Computed values

r2SCAN meta-GGA run on AgCoO2 [P63/mmc] finished: r2SCAN λep at 0.05 e⁻/atom doping = 0.115, ω_log (r2SCAN, electron doping of 0.05 e/atom) = 34.8 meV, r2SCAN-based critical temperature for superconductivity in anisotropic theory under n-type doping of 0.05 electrons per atom = 0.0 K, superconducting critical temperature Tc with 0.05 added electrons per atom in r2SCAN = 0.0 K